Simulation summary

r2SCAN+rVV10 predicts that Rb15Ag8Tb8CuCl48 (R3m) has a cell volume V (hexagonal axes, Z = 3) of 7116 Å³ and a volume per atom of 29.65 Å³. PBEsol predicts that TaNb2B4 (Immm) has a cell volume V of 143.3 Å³ and a number of formula units Z of 2. PET-MAD-S 1.6 (machine-learned potential) predicts that Hf4Ge3Sn (R3m) (remark: doubtful: it relaxed to a cell whose proportions differ from the given one's by over 8%) has a unit-cell volume (hexagonal axes) of 498.3 Å³ and a number of formula units Z of 3. r²SCAN predicts that the potassium silver calcium telluride KAg2CaTe4 (I4mm) has a unit cell volume (16 atoms) of 469.9 Å³.